{"compound": "ThTaMoO6", "space_group": "P2_1/c, No. 14", "method": "r2SCAN+U+rVV10", "unit-cell volume [Å³]": 468.0, "number of formula units Z": 4, "volume per atom [Å³]": 13.00}
{"compound": "In2Ga2AsSbP2", "space_group": "Pm, No. 6", "method": "r2SCAN", "unit-cell volume (8 atoms) [Å³]": 204.9, "volume per atom [Å³]": 25.62}
{"compound": "Pb7Ni8SnI8O48", "space_group": "C2", "method": "HSE06", "unit-cell volume [Å³]": 1912, "number of formula units Z": 2}
{"compound": "HfTiGe2Si2", "space_group": "C2, No. 5", "method": "PET-OMat-S (machine-learned potential)", "unit-cell volume [Å³]": 194.3, "number of atoms in the cell": 12, "volume per atom [Å³]": 16.19}
{"compound": "MgCd3Zn4O8", "space_group": "Cm, No. 8", "method": "PBEsol", "unit-cell volume [Å³]": 423.3, "number of atoms in the cell": 32}
{"compound": "face-centered cubic Ag", "method": "r2SCAN", "unit-cell volume [Å³]": 69.45, "number of atoms in the cell": 4}
{"compound": "YScPt2Bi2", "space_group": "P-4m2, No. 115", "method": "PET-OMat-S (machine-learned potential)", "unit-cell volume (6 atoms) [Å³]": 146.7}
{"compound": "CmPo2O5Br", "space_group": "I4/mmm, No. 139", "method": "r2SCAN", "unit-cell volume [Å³]": 590.4, "number of atoms in the cell": 36}
{"compound": "La2Ni4PdGa3", "space_group": "P-4m2, No. 115", "method": "r2SCAN", "unit-cell volume [Å³]": 173.0, "number of atoms in the cell": 10}
{"compound": "YCo2Ga2", "space_group": "I4/mmm, No. 139", "method": "PET-OMat-S (machine-learned potential)", "unit-cell volume (Z = 2) [Å³]": 163.0}
{"compound": "AlInN2", "space_group": "P3m1, No. 156", "method": "PBEsol", "unit-cell volume [Å³]": 51.62, "number of formula units Z": 1, "volume per atom [Å³]": 12.90}
{"compound": "La3Sb2S", "space_group": "P-3m1, No. 164", "method": "HISS", "unit-cell volume [Å³]": 189.3, "number of atoms in the cell": 6}